PBEsol+DMFT run on HfCo6Zn5, (010) film, about 12 Å thick ({110} on the underlying cubic axes), with In for the outermost Zn finished: electronic specific heat coefficient Cel/T = 36.05 mJ/(mol K²)